DFT results

r2SCAN+rVV10 gives a (1 1 1̄)-oriented surface of monoclinic Cs₃NpO₂Cl₄ (space group C2/c, no. 15) (outermost layer Cs₂Cl, subsurface 2 Cl) an E_surf of 0.26 J m-2.
r2SCAN gives rhombohedral Li₄CuH₅ (space group R3̄m, no. 166) an enthalpy of formation of -0.31 eV atom⁻¹.
r2SCAN gives monoclinic CuAgAu (space group C2/m, no. 12) a volume-normalized absorption cross section of a small nanosphere in water (400–700 nm) of 32 μm²/μm³ and a volume-normalized absorption cross section of a small nanosphere in water (700–1350 nm) of 1.1 μm²/μm³.
r2SCAN predicts that a (1 0 1)-oriented surface of tetragonal Fe₃Co (space group I4/mmm, no. 139) (outermost layer a half layer of Fe, subsurface Fe, Fe, Fe and Co) has a work function of 4.06 eV.
HSE06 + spin-orbit coupling gives free holes in monoclinic HgCdO₂ (space group C2/m, no. 12) a highest power factor normalised by the relaxation time at 300 K of 46 ×10¹⁰ W/(m K² s), a highest power factor normalised by the relaxation time at 600 K of 94 ×10¹⁰ W/(m K² s) and a highest power factor normalised by the relaxation time at 900 K of 120 ×10¹⁰ W/(m K² s).
r2SCAN gives cubic SrAu₃Sc₄O₁₂ (space group Im3̄, no. 204) an average net Bader charge per Sr atom of 1.61 e, an average net Bader charge per Au atom of 1.24 e, an average net Bader charge per Sc atom of 2.13 e and an average net Bader charge per O atom of -1.15 e.
MACE-MPA-0 (machine-learned potential) gives orthorhombic W₂AlNi (space group Pmm2, no. 25) a frequency of the lowest Γ-point optical mode (negative values denote imaginary frequencies) of -49.11 cm-1.
r2SCAN with HSE06 band edges predicts that a N antisite on the B site in orthorhombic Ba₂BN₂F (space group Pnma, no. 62) (remark: further charges may be stable) has a (2+/0) defect level above the top of the valence band of 1.45 eV, a (2+/0) defect level below the bottom of the conduction band of 2.24 eV, a (0/-) defect level above the top of the valence band of 3.08 eV, a (0/-) defect level below the bottom of the conduction band of 0.61 eV, a (-/2-) defect level above the top of the valence band of 3.36 eV and a (-/2-) defect level below the bottom of the conduction band of 0.33 eV.
r2SCAN+U gives triclinic SrMn₂(PO₄)₂ (space group P1̄, no. 2) (remark: without LO-TO splitting) a highest phonon wavenumber at q = 0 (without LO–TO splitting) of 1180 cm-1.
r2SCAN predicts that monoclinic Ag₅TeO₅ (space group C2/m, no. 12) has a reflection dip wavelength λ_dip of 460 nm and a reflectivity at the dip of 17 %.
r2SCAN predicts that tetragonal La₂ScSi₂ (space group P4/mbm, no. 127) has a magnetic polarization J of 0.041 T and a spin polarisation at the Fermi level of 10 %.
r2SCAN predicts that rock-salt hafnium carbide (space group Fm3̄m, no. 225) has a density of states at the Fermi energy of 0.12 per eV per atom.
r2SCAN gives tetragonal Ba₅InGe₂ (space group I4/mcm, no. 140) an elastic shear modulus of 13.5 GPa, an E-modulus of 33.8 GPa, a Poisson's ratio of 0.25, a density of 4.76 g/cm^3, a modulus of hydrostatic compression of 22.6 GPa and an elastic anisotropy index Aᵁ of 0.13.
r2SCAN gives BaAgAu (space group P-6m2) a volume per atom of 28.9 Å³/atom.
r2SCAN + spin-orbit coupling predicts that holes in Li3NdSb2 (space group P-3m1) (remark: The undoped crystal's own electrons and holes change the coefficient by 10 μV/K or more up to 10¹⁹ per cm³ at 300 K, up to 10²⁰ at 600 K and up to 10²⁰ at 900 K, and the second set's often at heavier doping and lower temperature too. Those values, of which some even have their sign reversed, hang on the overlap, and on giving electrons and holes the same relaxation time. r2SCAN can close a real gap. In the DFT code and without spin-orbit coupling, HSE06 gives these bands a gap of 0.07 eV) has a highest power factor normalised by the relaxation time at 300 K of 3.0 ×10¹⁰ W/(m K² s), a highest power factor normalised by the relaxation time at 600 K of 12 ×10¹⁰ W/(m K² s) and a highest power factor normalised by the relaxation time at 900 K of 27 ×10¹⁰ W/(m K² s).
r2SCAN+rVV10 predicts that triclinic C₉H₁₁Cu₂N₁₅ (space group P1̄, no. 2) has an energy above the convex hull of 306 meV atom⁻¹, an E_coh of 4.61 eV atom⁻¹ and a density of 1.98 g/cm^3.
r2SCAN gives hexagonal SrSc₂IrO₆ (space group P6₃/m, no. 176) an enthalpy of formation of -2.73 eV atom⁻¹.
r2SCAN+U+rVV10 predicts that triclinic Cs₄FeO₃ (space group P1̄, no. 2) has a net magnetization of 0.00 μB per atom.
r2SCAN with HSE06 band edges predicts that In on Sc's site in Sc4In2O9 (space group P-3c1) (site 4d at 1/3 2/3 0.31, in the growth that favours it most) has a midgap formation energy of -0.02 eV.
AM05 gives hexagonal CuAg₆Bi₂ (space group P6̄2m, no. 189) (on the lattice of CuAg6Sb2) (remark: doubtful: the k-mesh, or the interpolation on it, may be too coarse) a DOS within ~0.2 eV of EF of 0.304 states/eV per atom.
DD-RSH-CAM gives Y2O2Se (space group P-3m1) (+2.4% biaxial strain in the (0001) plane) a theoretical electronic band gap of 3.92 eV.
r2SCAN+rVV10 gives cubic Y₃Au₃Bi₄ (space group I4̄3d, no. 220) an rms atomic displacement of yttrium per Cartesian direction at 298 K of 0.099 angstrom, an rms atomic displacement of gold per Cartesian direction at 298 K of 0.102 angstrom and an rms atomic displacement of bismuth per Cartesian direction at 298 K of 0.089 angstrom.
r2SCAN predicts that rhombohedral CsSn₂(AsO₄)₃ (space group R3̄c, no. 167) has an average Bader volume of Cs of 33.9 Å^3, an average Bader volume of Sn of 9.7 Å^3, an average Bader volume of As of 7.5 Å^3 and an average Bader volume of O of 16.5 Å^3.
r2SCAN gives monoclinic Rb₂YCu₃F₁₂ (space group C2, no. 5) a volume per atom of 15.6 Å³/atom.
r2SCAN + spin-orbit coupling predicts that rhombohedral KPt₂Se₃ (space group R3̄m, no. 166) (remark: The undoped crystal's own electrons and holes change the coefficient by 10 μV/K or more up to 10¹⁹ per cm³ at 900 K, and the second set's often at heavier doping and lower temperature too. Those values, of which some even have their sign reversed, hang on the gap, and on giving electrons and holes the same relaxation time. r2SCAN usually makes a gap too narrow. HSE06 gives these bands a gap of 1.44 eV) has a Sa (undoped, 600 K) of -538 uV/K, a Sa (undoped, 900 K) of -398 uV/K, an intrinsic c-axis thermopower at 600 K of -391 uV/K and an intrinsic c-axis thermopower at 900 K of -348 uV/K.
HSE06 gives delafossite CuAlO2 (space group R-3m) a theoretical Eg^dir of 3.99 eV, a density of 5.11 g/cm^3 and a signed distance to the hull of all other phases (positive above) of -35 meV atom⁻¹. Experiment gives it a density of 5.06 g/cm³ (delafossite).
PET-MAD-S 1.6 (machine-learned potential) predicts that trigonal SrLaZn₂Sb₂ (space group P3̄m1, no. 164) has a frequency of the lowest Γ-point optical mode (negative values denote imaginary frequencies) of 69.51 cm-1.
r2SCAN gives orthorhombic ZrMn₂Al₁₀ (space group Cmcm, no. 63) an average net Bader charge per Zr atom of 1.35 e and an average net Bader charge per Al atom of 0.44 e.
r2SCAN predicts that B2 MgAu (space group Pm-3m) has a λep of 0.39, a relative contribution of the three lowest phonon branches to λ of 84 %, a critical temperature for superconductivity of 0.13 K, a superconducting Tc from anisotropic theory of 0.21 K, a critical temperature Tc estimated with McMillan's equation of 0.14 K and a superconducting transition temperature from the Allen–Dynes formula of 0.15 K.
r2SCAN gives Mo2RuPd (space group I4/mmm) (remark: metallic, and in good metals electrons carry most of the heat) a B/G of 2.02, a longitudinal acoustic velocity of 6.40 km s⁻¹, a S-wave velocity VS of 3.50 km s⁻¹, a Debye-averaged speed of sound of 3.90 km s⁻¹, a Debye temperature θD of 474 K and a κph,min of 1.2 W/mK.
MS-B86bl predicts that rhombohedral Sr₂CuGa (space group R3m, no. 160) has a DOS within ~0.2 eV of EF of 0.801 states/eV per atom and a Fermi velocity averaged over the Fermi surface of 3.333 10⁵ m/s.
r2SCAN gives cubic strontium magnesium tungstate (no spin) an enthalpy of formation of -3.03 eV atom⁻¹.